Calculated properties

YGaI4 in C2/m / r2SCAN+rVV10 / electron effective mass m* 1.00 m0
tetragonal Cu2InGaS4 in No. 121 / r²SCAN / electron effective mass m* 0.15 m0
andalusite (Al2SiO5) / r²SCAN / electron effective mass m* 0.47 m0
tetragonal Ag2ScInS4 in No. 82, SL with (m, n) = (1, 1) / r²SCAN / electron effective mass m* 0.39 m0
TiSnPtS6 in R3, sheet, 2 layers / LDA / electron effective mass m* 0.88 m0
BiAuO3 in Pnma / r2SCAN+rVV10 / electron effective mass m* 1.40 m0
cubic KBaHgSb in No. 216 / r2SCAN+rVV10 / electron effective mass m* 0.21 m0
K3CeU2S6 in C2/m / r2SCAN+rVV10 / electron effective mass m* 0.37 m0
beta-Ga2Se3, -2% uniaxial strain parallel to [001] / r²SCAN / electron effective mass m* 0.18 m0
orthorhombic K3PuSi2O7 in No. 63 / r²SCAN / electron effective mass m* 1.30 m0
triclinic Sc2Si4O11 in No. 2, at 1.5 GPa / MGGAC / electron effective mass m* 1.68 m0
Cs2Hf(BO3)2 in R-3m / r2SCAN+rVV10 / electron effective mass m* 0.88 m0
Na2GaAlO4 in I-4 / TM / electron effective mass m* 0.37 m0
NpBr2Cl2 in Cmmm / r2SCAN+rVV10 / electron effective mass m* 15.00 m0
tetragonal K6ZnCdH10 in No. 121, (001) biaxial strain, ε = -2% / r²SCAN / electron effective mass m* 0.60 m0
rhombohedral LiYTi2O6 in No. 146, +0.5% uniaxial strain parallel to [11-20] / PBEsol (remark: doubtful) / electron effective mass m* 2.14 m0
Rb3Pr2PmO6 in C2/m / r²SCAN / electron effective mass m* 0.62 m0
rhombohedral Cu2SnBr6 in No. 148 / r2SCAN+D3(BJ) / electron effective mass m* 0.23 m0
rhombohedral In3Al4P4As3 in No. 160 / r²SCAN / electron effective mass m* 0.36 m0
trigonal HfGeSi2O8 in No. 143, (0001) biaxial strain, ε = +1.6% / PBEsol / electron effective mass m* 0.67 m0
CaMoO4 in I41/amd / r²SCAN / electron effective mass m* 1.30 m0
monoclinic Cd2Si2P3As in No. 5 / LDA / electron effective mass m* 0.33 m0
trigonal HfZrGeO6 in No. 156 / PBEsol / electron effective mass m* 1.05 m0
C8H10FNO4 in C2 / r2SCAN+rVV10 / electron effective mass m* 4.00 m0